Within DFT-r2SCAN, LiScMgPt (F-43m) is found to have an energy above hull of 21 meV/atom, a cohesive energy of 3.97 eV/atom, a states at Fermi level of 0.95 per eV per atom, an unenhanced Sommerfeld coefficient of 9.00 mJ/(mol K²), a density of 6.60 g/cm³ and a formation energy with spin-orbit coupling of -0.714 eV/atom.